Computed values

compound & symmetry & case & theory & remark & result \\
\hline
C$_4$H$_6$CuN$_8$ & P2$_1$/c & - & DFT-HSE06 & - & optical permittivity ε$_{opt}$ 2.77; index of refraction (n) 1.66; birefringence δ 0.386; normal-incidence reflectivity from ε$_∞$ 0.062; electronic polarizability volume 18.1 Å³ per formula unit \\
Ca$_8$ZnAl$_2$ & C2/m & - & DFT-r2SCAN & - & B/G 1.54; longitudinal sound velocity v$_L$ 4.84 km s⁻¹; transverse acoustic velocity 2.86 km s⁻¹; v$_m$ 3.17 km s⁻¹; Debye temperature T$_D$ 297 K; κ$_{ph}$,min 0.58 W m⁻¹ K⁻¹ \\
Ba$_2$Sr$_2$Bi$_2$O & I4/mmm & - & r2SCAN+rVV10 & - & elastic tensor component C$_{11}$ 79.8 GPa; elastic tensor component C$_{12}$ 26.4 GPa; elastic tensor component C$_{13}$ 20.3 GPa; elastic tensor component C$_{33}$ 70.6 GPa; elastic tensor component C$_{44}$ 19.6 GPa; elastic tensor component C$_{66}$ 40.9 GPa \\
La$_2$NiAlO$_6$ & C2/m & - & r2SCAN+U & - & site-projected magnetic moment of Ni 1.03 μ_B \\
monoclinic ZrO2 & P21/c & Mg on Zr's site next to Ta on Zr's site & PBE0 & the host may rearrange around Mg_Zr–Ta_Zr(+1) & E(+/-) - E$_{VBM}$ 1.55 eV \\
Pb$_7$S$_2$Se$_2$Te$_3$ & R$\bar{3}$m & - & DFT-r2SCAN & doubtful & CBM effective mass 0.16 m0 \\
SrGa$_2$Te$_2$Se$_2$ & Cccm & - & r2SCAN+rVV10 & - & vibrational contribution to the free energy at 50 K 23 meV/atom; vibrational contribution to the free energy at 100 K 17 meV/atom; vibrational contribution to the free energy at 200 K -9 meV/atom; vibrational contribution to the free energy at 298 K -46 meV/atom; vibrational contribution to the free energy at 600 K -204 meV/atom; vibrational contribution to the free energy at 1000 K -472 meV/atom \\
TaMo$_4$Si$_3$ & I4/mcm & - & DFT-r2SCAN & - & Drude plasma frequency 3.33 eV; RMS Fermi velocity 3.21 ×10⁵ m/s; ρλ 15.4 ×10⁻¹⁶ Ω m²; ω$_p$,min 2.90 eV; maximum plasma energy ħω_p 3.53 eV; best-axis ρλ 13.5 ×10⁻¹⁶ Ω m² \\
Mn$_3$Fe$_4$Co$_8$Zn & Pm$\bar{3}$m & - & DFT-r2SCAN & - & mean atomic volume 11.5 Å³ per atom \\
C$_{16}$H$_{14}$CuIN$_2$S$_3$ & P$\bar{1}$ & - & r2SCAN+rVV10 & - & ⟨V$_{Bader}$⟩(N) 13.3 Å^3; ⟨V$_{Bader}$⟩(H) 6.3 Å^3; ⟨V$_{Bader}$⟩(Cu) 14.7 Å^3; ⟨V$_{Bader}$⟩(C) 10.4 Å^3; ⟨V$_{Bader}$⟩(S) 25.9 Å^3; ⟨V$_{Bader}$⟩(I) 49.0 Å^3 \\
V6Zn2N & P4/mmm & - & DFT (LDA) & doubtful: it includes the strain energy of another functional's geometry & ΔH$_f$ -0.50 eV/atom \\
MgAu(110) (Pm$\bar{3}$m) on an Y$_2$SiO$_5$(20$\bar{1}$) (C2/c) substrate & - & - & r2SCAN+rVV10 & this method failed a lab check: work of separation & W$_{sep}$ 1.16 J/m2 \\
MgZn$_2$O$_3$ & Imm2 & Zn antisite on the Mg site, in the growth that favours it most & r2SCAN with HSE06 band edges & Its formation energy is below zero at every Fermi level, so either the crystal takes up this defect in bulk, or a competing phase that would limit it isn't listed & defect formation energy with E$_F$ halfway between the VBM and CBM -0.13 eV \\
In$_4$Se$_3$S & R3m & +1% biaxial strain in the (0001) plane & r2SCAN+D3(BJ) & - & frequency of the lowest Γ-point optical mode (negative values denote imaginary frequencies) 18.95 cm⁻¹ \\
Y$_2$ZrSi$_2$ & P4/mbm & - & DFT-r2SCAN & - & zz component of the Y electric-field-gradient tensor in its principal axis system 0.29 ×10²¹ V/m²; asymmetry parameter η of the Y EFG tensor 0.51; zz component of the Zr electric-field-gradient tensor in its principal axis system 5.63 ×10²¹ V/m²; asymmetry parameter η of the Zr EFG tensor 0.00; abs(C$_Q$) for Zr 23.9 MHz; highest zero-field quadrupole resonance frequency of the Zr nuclei 7.18 MHz \\
Cs$_3$PS$_4$ & I$\bar{4}$3m & - & DFT-PBEsol & - & CBM effective mass 0.46 m0 \\
Mg3HgTe4 & I-42m & - & r2SCAN+rVV10 & - & theoretical density 4.83 g/cm^3; energy relative to the most stable decomposition products 10 meV/atom; cohesive energy E$_c$ 2.83 eV/atom \\
Mg$_4$TeSe$_2$S & P$\bar{4}$m2 & Sb substituting for Se & the study of a defect (r2SCAN+rVV10, along one configuration coordinate) & - & defect emission linewidth (FWHM) at T = 300 K 0.39 eV; Huang–Rhys parameter S of the defect center 15.5 \\
La$_3$Ni$_2$Ge$_2$ (010) & Immm & 8.6 Å film & DFT-HSE06 & - & WF 2.61 eV \\
In$_2$TaO$_5$ & P2/c & - & DFT-r2SCAN & - & calculated direct band gap 1.16 eV \\
B2 MnRh & - & - & r2SCAN, from the optical spectrum & - & plasma frequency of the conduction electrons 3.85 eV \\
KNaMoO$_2$F$_4$ & P4/nmm & - & r2SCAN+SOC & The holes are so heavy that they may hop rather than move in bands, which the calculation assumes & Seebeck tensor component S$_{aa}$ at 900 K without doping -773 μV K⁻¹; thermopower S (undoped, c direction, 900 K) 1180 μV K⁻¹ \\
MnFeCoPt & I$\bar{4}$m2 & - & TM & not the ground state & mean atomic volume 11.9 Å³ per atom \\
MgZnO$_2$ & P$\bar{3}$m1 & -0.5% uniaxial strain along [0001] & PET-OMat-S (machine-learned potential) & - & mean atomic volume 9.9 Å³ per atom \\
CaPb3F8 & Pm-3m & - & DFT-r2SCAN & - & ΔH$_f$ -2.99 eV/atom \\
Na$_2$Ti$_7$V$_2$TcO$_{22}$ & R$\bar{3}$ & - & r2SCAN+U & - & shear modulus 74 GPa; Young's modulus of elasticity 190 GPa \\
CdSc2O4 & Fd-3m & at 4 GPa & DFT-HSE06 & - & VRH Poisson's ratio 0.341; aggregate compressional wave velocity V$_P$ 7.176 km s⁻¹; polycrystalline transverse sound velocity 3.526 km s⁻¹; θ$_D$ from elastic constants 504.2 K \\
Li$_2$Ca$_4$SbAsO$_2$ & P4/mmm & - & r2SCAN+rVV10 & - & mean atomic volume 18.6 Å³ per atom \\
Sc$_2$Pd$_3$Ag$_4$ & C2/m & - & DFT-r2SCAN & - & ⟨V$_{Bader}$⟩(Sc) 10.6 Å^3; ⟨V$_{Bader}$⟩(Pd) 19.4 Å^3; ⟨V$_{Bader}$⟩(Ag) 18.2 Å^3 \\
BaTe$_2$O$_6$ & Cmcm & - & DFT-r2SCAN & - & ⟨V$_{Bader}$⟩(Ba) 25.2 Å^3; ⟨V$_{Bader}$⟩(Te) 12.2 Å^3; ⟨V$_{Bader}$⟩(O) 13.8 Å^3 \\
La2MoO5 & I4/m & (101) surface, ending in O over LaO, from the bulk band edges & DFT-HSE06 & - & valence band maximum below the vacuum level 4.77 eV \\
MnMoS4 & Cmm2 & - & r2SCAN+rVV10 & - & zz component of the Mn electric-field-gradient tensor in its principal axis system -2.55 ×10²¹ V/m²; asymmetry parameter η of the Mn EFG tensor 0.17; abs(C$_Q$) for Mn 20.4 MHz; highest zero-field quadrupole resonance frequency of the Mn nuclei 6.08 MHz; zz component of the Mo electric-field-gradient tensor in its principal axis system -9.54 ×10²¹ V/m²; asymmetry parameter η of the Mo EFG tensor 0.36 \\